Simulation summary

DFT-HSE06 run on rutile TiO2 (space group P42/mnm), Mg on Ti's site next to Mg on Ti's site (remark: sensitive to the host's soft mode; the host may rearrange around Mg_Ti–Mg_Ti(0); shallow levels aren't counted) finished: most positive stable charge state = 0 e
DFT-HSE06 run on β-Ga2O3 (space group C2/m, No. 12), S dopant on an O site (S_O) (remark: S_O(+4) may not be converged; the host may rearrange around S_O(+4); shallow levels aren't counted) finished: most positive stable charge state = 4 e